DFT results

NaIr2Si2 (space group I4/mmm, no. 139) / a learned potential, harmonic, at constant volume, on a structure that the potential relaxed and DFT didn't / harmonic phonon heat capacity at 298 K calculated with a machine-learned potential: 109.5 J/(mol K)
Y4O5Cl2 (space group R-3m, no. 166) / PET-MAD, harmonic, at constant volume, on a structure that the potential relaxed and DFT didn't / harmonic phonon heat capacity at 298 K calculated with a machine-learned potential: 230 J/(mol K)
ordered LaI0.5Cl0.5O3 (space group P2_12_12, no. 18), element: I / a learned potential, harmonic, at constant volume, on a structure that the potential relaxed and DFT didn't / harmonic phonon heat capacity at 298 K calculated with a machine-learned potential: 96.5 J/(mol K)
Ca2SbO3(OH)3 (space group P6_3cm, no. 185) / a learned potential, harmonic, at constant volume, on a structure that the potential relaxed and DFT didn't / harmonic phonon heat capacity at 298 K calculated with a machine-learned potential: 181 J/(mol K)